B3LYP+SOC gives monoclinic Sn2Cd2AsP2Sb in #5 a volume of the unit cell of 475.9 Å³ and a number of formula units Z of 2.
r2SCAN gives rhombohedral ScTbO3 in #148 a volume of the unit cell (hexagonal axes, 30 atoms) of 394.2 Å³.
r2SCAN+rVV10 gives Ni(SCN)2 in C2/m a volume of the unit cell (14 atoms) of 218.8 Å³ and a volume per atom of 15.63 Å³.
r2SCAN gives tetragonal CrCl2 in #127 a volume of the unit cell (Z = 2) of 172.6 Å³.